Simulation summary

With r²SCAN+U+rVV10, we obtain for monoclinic Ag<sub>3</sub>MoI<sub>2</sub>Br<sub>6</sub> (space group C2/m) an energy above hull (E<sub>hull</sub>) of 54 meV per atom, a density of states at the Fermi energy of 0.43 per eV per atom, an unenhanced Sommerfeld coefficient γ of 12.2 mJ/(mol K²), a crystallographic density D<sub>x</sub> of 5.61 g cm⁻³ and a formation energy with SOC of -0.460 eV per atom.
With DFT (r2SCAN), we obtain for Ni2PtAu (space group P4/nmm) an energy above hull (E<sub>hull</sub>) of 66 meV per atom, a cohesion energy of 4.61 eV per atom, a density of states at the Fermi energy of 0.91 per eV per atom, an unenhanced Sommerfeld coefficient γ of 8.60 mJ/(mol K²), a crystallographic density D<sub>x</sub> of 15.57 g cm⁻³ and a formation energy with SOC of -0.016 eV per atom.